Rh₆VO₄(PO₄)₅ (space group C2) by r2SCAN → average LO phonon energy 82 meV, high-frequency dielectric constant ε∞ used in the polaron model 5.05, ε_static (polaron model input) 7.4